{"formula": "tetragonal SrLa₂YRu", "sg": "P4/mmm, no. 123", "xc": "r²SCAN", "volume-specific absorption cross-section σ_abs/V of a small sphere in H₂O (400–700 nm) [μm²/μm³]": 17, "volume-specific absorption cross-section σ_abs/V of a small sphere in H₂O (700–1350 nm) [μm²/μm³]": 6.9}
{"formula": "SrNb₄O₆(001) (P4/mmm) deposited on Bi₂Se₃(0001) (R3̄m)", "xc": "r²SCAN+rVV10", "remark": "this method failed a lab check: work of separation", "work per unit area to separate the interface into two free surfaces [J m⁻²]": 0.906}